Hf2Zr2Mn6InGa (P2) / r2SCAN meta-GGA / cell volume: 414.7 Å³ / number of formula units Z: 2